DFT results

We ran DFT-r2SCAN on TiMn₂Na₂S₆ (space group #12) and found that its conventional cell volume is 439.6 Å³ and its number of atoms in the cell is 22.